DFT results

BaNi2TeO6 in P-31m, no. 162 / r2SCAN+U / volume of the unit cell (10 atoms): 155.4 Å³
Nd4Rh2Hg5 in P2/m, no. 10 / r²SCAN / volume of the unit cell (11 atoms): 276.5 Å³
Ir2TiAl4 in R-3m, no. 166 / HSEsol / volume of the unit cell (hexagonal axes): 314.8 Å³ / number of atoms in the cell: 21
rock-salt ZrC / r2SCAN+D3(BJ)-ATM / volume of the unit cell: 103.9 Å³ / number of formula units Z: 4 / volume per atom: 12.99 Å³
Ti6BeTe2 in P-62m / r²SCAN / volume of the unit cell: 155.3 Å³ / number of atoms in the cell: 9 / volume per atom: 17.26 Å³
CaNiAu5As3 in I4mm, no. 107 / r²SCAN / volume of the unit cell: 390.2 Å³ / number of formula units Z: 2
Zn3ScAlO6 in R3m / r2SCAN+rVV10 / volume of the unit cell (hexagonal axes): 365.6 Å³ / number of atoms in the cell: 33
RbBaHgSb in F-43m, no. 216 / r²SCAN / volume of the unit cell (Z = 4): 605.1 Å³
HfWB2 in Amm2, no. 38 / GGA-PBEsol / volume of the unit cell (8 atoms): 89.77 Å³ / volume per atom: 11.22 Å³
Ta2NiS5 in Cmcm, no. 63 / GGA-PBE / volume of the unit cell: 708.5 Å³ / number of formula units Z: 4
Nb4Fe3 in P6/mmm, no. 191 / r²SCAN / volume of the unit cell (7 atoms): 106.4 Å³ / volume per atom: 15.20 Å³
Cd2SSe in I4_1/amd, no. 141 / GGA-PBEsol / volume of the unit cell: 335.6 Å³ / number of formula units Z: 4
Hf2ZrRh in P4/mmm, no. 123 / GGA-PBEsol / volume of the unit cell (4 atoms): 76.53 Å³
Ge7Si in R3 / LDA / volume of the unit cell (hexagonal axes): 479.2 Å³ / number of formula units Z: 3
HfSeTe in P21/m / r2SCAN+D3(BJ) / volume of the unit cell: 170.8 Å³ / number of atoms in the cell: 6 / volume per atom: 28.47 Å³
Ag6Al7O12 in C2/m, no. 12 / r²SCAN / volume of the unit cell: 549.0 Å³ / number of formula units Z: 2 / volume per atom: 10.98 Å³